Calculated properties

| crystal | symmetry | method | lowest optical phonon at the zone centre (negative if imaginary) [cm⁻¹] |
|---|---|---|---|
| CoAuIn4 | P4/mmm | PBEsol | 78.28 |